Computed values

formula & method & valence offset (film less substrate) [eV] & conduction offset (film less substrate) [eV] \\
\hline
cubic MgO (100)/rhombohedral UO$_{2}$F$_{2}$ (0001) & r2SCAN+rVV10 with HSE06 band edges & 2.46 & 4.84 \\